When SrZrZn4Sb4 [#10] is calculated with MACE-MPA-0 (machine-learned potential) (remark: doubtful: it relaxed to a cell whose proportions differ from the given one's by over 8%), the unit cell volume (10 atoms) is 251.2 Å³ and the volume per atom is 25.12 Å³.
We ran DFT (PBE) on Sr2TiSi2O8 [P4bm] and found that its unit cell volume (26 atoms) is 370.2 Å³.
When AgCu2Al [#187] is calculated with PET-OMat-S (machine-learned potential), the volume of the unit cell (Z = 1) is 65.72 Å³.
When La3Ni7Cu2 [#12] is calculated with r2SCAN meta-GGA, the volume of the unit cell is 367.6 Å³ and the number of atoms in the cell is 24.
We ran DFT (PBE) on Ga2AlAs2Sb [P3m1] and found that its cell volume is 155.0 Å³ and its number of atoms in the cell is 6.
We ran DFT (PBEsol) on CuCrO2 [#166] (remark: not the ground state) and found that its volume of the conventional unit cell (hexagonal axes, 12 atoms) is 129.1 Å³ and its volume per atom is 10.76 Å³.
We ran DFT (PBEsol) on Pt5Cu [#139] and found that its unit cell volume (24 atoms) is 347.3 Å³ and its volume per atom is 14.47 Å³.
We ran TM on cubic perovskite SrNbO3 [#221] and found that its unit cell volume (Z = 1) is 66.09 Å³ and its volume per atom is 13.22 Å³.
We ran r2SCAN meta-GGA on Pd2Cu5Au2 [C2/m] and found that its cell volume is 245.3 Å³, its number of atoms in the cell is 18 and its volume per atom is 13.63 Å³.
We ran DFT (PBEsol) on Nb6Si2BC [#12] and found that its unit-cell volume is 287.0 Å³, its number of atoms in the cell is 20 and its volume per atom is 14.35 Å³.
When TaNb5Ru2 [I4/mmm] is calculated with r2SCAN meta-GGA, the volume of the unit cell is 269.8 Å³, the number of formula units Z is 2 and the volume per atom is 16.86 Å³.
We ran PET-OMat-S (machine-learned potential) on Y2Rh2In [#71] and found that its cell volume is 216.2 Å³, its number of formula units Z is 2 and its volume per atom is 21.62 Å³.
We ran PET-OMATPES (a learned potential that was trained on r2SCAN), at its own relaxed structure and not DFT's on anti-CdCl2-type Y2C and found that its unit cell volume (hexagonal axes) is 208.7 Å³ and its number of atoms in the cell is 9.
We ran DFT (PBEsol) on SrGa2 [#194] and found that its volume of the conventional unit cell (6 atoms) is 140.0 Å³.
We ran r2SCAN+rVV10 on α-Pb3O2(SO4) and found that its volume of the conventional unit cell (Z = 2) is 329.6 Å³.
We ran r2SCAN meta-GGA on In3I2Br [#63] and found that its cell volume V is 870.2 Å³ and its number of formula units Z is 4.
We ran r2SCAN meta-GGA on SrCu3SbO5 [#12] and found that its conventional cell volume is 588.8 Å³, its number of formula units Z is 4 and its volume per atom is 14.72 Å³.
When In2GaAl3As6 [#156] is calculated with PET-OMat-S (machine-learned potential), the conventional cell volume is 306.4 Å³ and the number of formula units Z is 1.
When Au3NbSe3S [#160] is calculated with PET-OMAD-S (machine-learned potential), the volume of the conventional unit cell (hexagonal axes, 24 atoms) is 644.1 Å³.
We ran r2SCAN meta-GGA on MgFe2O3 [#71] and found that its volume of the conventional unit cell (Z = 2) is 114.3 Å³.
We ran HSE06 hybrid DFT on Na4MgWN4 [I222] and found that its volume of the unit cell is 299.4 Å³ and its number of formula units Z is 2.
We ran r2SCAN meta-GGA on Sr2YGaS5 [#36] and found that its unit cell volume (36 atoms) is 866.5 Å³.
We ran r2SCAN meta-GGA on NaTiAl2B4 [#194] and found that its unit-cell volume is 187.5 Å³ and its number of formula units Z is 2.
We ran r2SCAN+rVV10 on Ni2SnSe2 [#139] and found that its cell volume (10 atoms) is 182.4 Å³.
When Y3RuPt2 [#65] is calculated with r2SCAN meta-GGA, the cell volume V (Z = 4) is 493.0 Å³.
When Ra2PbO4 [#139] is calculated with r2SCAN meta-GGA, the conventional cell volume (14 atoms) is 262.2 Å³.
We ran rev-vdW-DF2 on Ti [P6/mmm] and found that its volume of the conventional unit cell (3 atoms) is 50.36 Å³.
We ran rVV10 on NbWS3Se [#11] and found that its unit cell volume (Z = 2) is 241.4 Å³.
We ran r2SCAN+rVV10 on In2AlAsP2 [#4] and found that its volume of the conventional unit cell (Z = 2) is 292.8 Å³.
When hcp Sn [#194] is calculated with DFT (PBEsol), the unit cell volume (2 atoms) is 52.53 Å³.
We ran r2SCAN meta-GGA on Cu2GaBSe4 [#82] and found that its conventional cell volume (16 atoms) is 308.6 Å³.
We ran DFT (PBEsol) on NbZrN [#129] and found that its volume of the conventional unit cell (Z = 2) is 86.97 Å³.